Calculated properties

According to r²SCAN, cubic calcium gallium tin oxide (Ca3Ga3Sn2O12) in Ia-3d has a magnetic moment per atom of 0.05 Bohr magnetons per atom.
According to r²SCAN, orthorhombic intermetallic V6Mo5Mn in Immm has a magnetic moment per atom of 0.00 Bohr magnetons per atom.
According to r²SCAN, triclinic ruthenium oxide (Ru3O4) in P-1 has a magnetic moment per atom of 0.01 Bohr magnetons per atom.
According to r²SCAN, rhombohedral intermetallic CoIr2Zn in R3m has a magnetic moment per atom of 0.69 Bohr magnetons per atom.
At the HSE level, In2V2O7 in C2/m shows a magnetic moment per atom of 0.18 Bohr magnetons per atom.
At the HSE level, defect chalcopyrite HgIn2Te4 in I-4 shows a magnetic moment per atom of 0.00 Bohr magnetons per atom.
According to HSE, zinc-blende aluminum monophosphide in F-43m has a magnetic moment per atom of 0.00 Bohr magnetons per atom.
According to r²SCAN+rVV10, monoclinic plutonium tin chloride (PuSnCl5) in P21/m has a magnetic moment per atom of 0.71 Bohr magnetons per atom.
At the r²SCAN+rVV10 level, Ba14Cu2In4N7 in P2/m shows a magnetic moment per atom of 0.00 Bohr magnetons per atom.
According to r²SCAN, tetragonal intermetallic TiNi6Al in P4/mmm has a magnetic moment per atom of 0.07 Bohr magnetons per atom.
At the r²SCAN+rVV10 level, RbCuTeS3 in Pmn21 shows a magnetic moment per atom of 0.00 Bohr magnetons per atom.
According to r²SCAN, monoclinic intermetallic Zr2Pt7Au in C2/m has a magnetic moment per atom of 0.00 Bohr magnetons per atom.
At the r²SCAN level, hexagonal hafnium vanadium indium carbide (HfVInC) in P-6m2 shows a magnetic moment per atom of 0.00 Bohr magnetons per atom.
According to r²SCAN, rhombohedral magnesium chromium sulfide (Mg16Cr3S19) in R-3m (remark: the magnetic order is undecided) has a magnetic moment per atom of 0.00 Bohr magnetons per atom.
According to r²SCAN, orthorhombic intermetallic LiY2Sn6 in Cmmm has a magnetic moment per atom of 0.00 Bohr magnetons per atom.
According to HSE, trigonal V2Mo2SSe7 in P3m1 has a magnetic moment per atom of 0.17 Bohr magnetons per atom.